{"formula": "LaSi3N5", "sg": "No. 19", "case": "(100) surface plane, top layer La (out of La2Si6), then N (out of 3 N), N, 2 N (out of 3 N), N, LaSi6 (out of La2Si6) and N, from the bulk band edges", "xc": "HSE06", "surface ionization potential (IP) [eV]": 5.0}
{"formula": "beta-lanthanum disulphide", "case": "(201) surface plane, top layer S, then S and 2 S, from the bulk band edges", "xc": "HSE06", "surface ionization potential (IP) [eV]": 5.1}
{"formula": "MgPbSSe", "sg": "No. 187", "case": "(11-20) surface plane, film 6.0 angstroms in thickness", "xc": "SCAN+rVV10", "surface ionization potential (IP) [eV]": 5.1}
{"formula": "BaHoAgS3", "sg": "No. 12", "case": "(100) surface plane", "xc": "r²SCAN+rVV10", "remark": "4f levels left out", "surface ionization potential (IP) [eV]": 4.8}